DFT results

1. Sc2O (P-3m1): DFT-PBEsol calculated bandgap energy 0.00 eV